Computed values

## cubic BAs, pressurized to 2.5 GPa
GLLB-SC results
mean electron mass: 0.29 electron masses

## ordered Sc$_{0.5}$Al$_{0.5}$N in R3m, No. 160
GGA-PBE results
mean electron mass: 1.77 electron masses

## LaYSc$_2$O$_6$ in Pm, No. 6
GGA-PBE results
mean electron mass: 1.14 electron masses

## PbSb2O6-type SrSb$_2$O$_6$ in P-31m, No. 162
DFT-LDA results
mean electron mass: 0.39 electron masses

## ZrPtGe in F-43m, No. 216
GLLB-SC results
mean electron mass: 0.91 electron masses

## YTaS4 in P2/c
GGA-PBEsol results
mean electron mass: 1.29 electron masses

## GaAlP2 in I-42d
r2SCAN+rVV10 results
remark: doubtful
mean electron mass: 0.34 electron masses

## AlBNAs in R3m
mBJ results
mean electron mass: 0.40 electron masses

## AlB$_2$N$_2$P in I-4m2, No. 119
r2SCAN meta-GGA results
mean electron mass: 0.35 electron masses

## AlSb in F-43m, No. 216, uniaxial strain ∥ [111]: +0.75%
optB88-vdW results
remark: doubtful
mean electron mass: 0.17 electron masses
measured: unstrained AlSb (F-43m): electron mass = 0.3 m_e (optical)

## PbHgI$_4$ in C2/m, No. 12
r2SCAN meta-GGA results
mean electron mass: 0.40 electron masses

## Al$_4$P$_2$S$_3$ in Cmc2$_1$, No. 36
r2SCAN meta-GGA results
mean electron mass: 0.82 electron masses